Ti2TaVO8 in Pmm2 by PET-OMat-S (machine-learned potential) -> unit cell volume (12 atoms) 216.9 Å³
ZrWGeSi3 in P4mm by r2SCAN+SOC -> unit cell volume (6 atoms) 91.63 Å³
Ba2SnWO6 in R3 by r2SCANh -> unit cell volume (hexagonal axes) 507.6 Å³, number of formula units Z 3
Hf2TiCN2 in Imm2, no. 44 by DFT-PBE -> unit cell volume 136.4 Å³, number of atoms in the cell 12
DyLaCdZn in F-43m, no. 216 by SevenNet-l3i5 (machine-learned potential) -> unit cell volume 428.3 Å³, number of atoms in the cell 16
AgIr2Sn2 in P-3m1, no. 164 by SOGGA11 -> unit cell volume (Z = 1) 96.80 Å³, volume per atom 19.36 Å³
CsTa68S8 in P4/mmm by DFT (r2SCAN) -> unit cell volume 1497 Å³, number of formula units Z 1
Sc3O2S2 in R-3m by DFT (r2SCAN) -> unit cell volume (hexagonal axes) 311.0 Å³, number of atoms in the cell 21